{"compound": "HfTiCH₂", "space_group": "P3m1", "system": "wavelength: 633, thickness: 10", "method": "r2SCAN", "chroma": 9, "integrated solar absorptance A_sol of an optically flat surface [%]": 47, "light transmittance τv of a layer of thickness 10 nm under daylight illumination [%]": 31, "width of the hyperbolic energy window [eV]": 0.00, "polarization contrast in reflectance at 633 nm [points]": 1}
{"compound": "NiSc", "space_group": "Pm-3m", "system": "wavelength: 800, thickness: 10", "method": "PBE", "chroma": 5, "integrated solar absorptance A_sol of an optically flat surface [%]": 43, "visible light transmittance of a 10 nm thick film [%]": 39, "width of the hyperbolic energy window [eV]": 0.00}
{"compound": "Bi₅Hg₂Li₅", "space_group": "P4mm", "system": "wavelength: 633, thickness: 10", "method": "PBE", "chroma": 4, "integrated solar absorptance A_sol of an optically flat surface [%]": 24, "light transmittance τv of a layer of thickness 10 nm under daylight illumination [%]": 38, "width of the hyperbolic energy window [eV]": 0.00, "polarization contrast in reflectance at 633 nm [points]": 48}
{"compound": "PbTh₃C", "space_group": "Pm-3m", "system": "wavelength: 450, thickness: 10", "method": "PBEsol", "chroma": 3, "integrated solar absorptance A_sol of an optically flat surface [%]": 39, "light transmittance τv of a layer of thickness 10 nm under daylight illumination [%]": 22, "width of the hyperbolic energy window [eV]": 0.00, "polarization contrast in reflectance at 450 nm [points]": 0}
{"compound": "Pd2GaAl2", "space_group": "P-3m1", "system": "wavelength: 633, thickness: 10", "method": "PBE", "chroma": 7, "integrated solar absorptance A_sol of an optically flat surface [%]": 41, "visible light transmittance of a 10 nm thick film [%]": 29, "width of the hyperbolic energy window [eV]": 0.00}
{"compound": "InZr₃C", "space_group": "Pm-3m", "system": "wavelength: 450, thickness: 10", "method": "PBEsol", "chroma": 8, "integrated solar absorptance A_sol of an optically flat surface [%]": 48, "light transmittance τv of a layer of thickness 10 nm under daylight illumination [%]": 15, "width of the hyperbolic energy window [eV]": 0.00, "polarization contrast in reflectance at 450 nm [points]": 0}
{"compound": "Ag₂Ra", "space_group": "P6/mmm", "system": "wavelength: 633, thickness: 10", "method": "r2SCAN", "chroma": 6, "integrated solar absorptance A_sol of an optically flat surface [%]": 42, "visible light transmittance of a 10 nm thick film [%]": 39, "width of the hyperbolic energy window [eV]": 0.00}
{"compound": "Al₃ZnKGe", "space_group": "Cmcm", "system": "wavelength: 633, thickness: 10", "method": "PBE", "chroma": 6, "integrated solar absorptance A_sol of an optically flat surface [%]": 32, "light transmittance τv of a layer of thickness 10 nm under daylight illumination [%]": 8, "width of the hyperbolic energy window [eV]": 0.13, "polarization contrast in reflectance at 633 nm [points]": 2}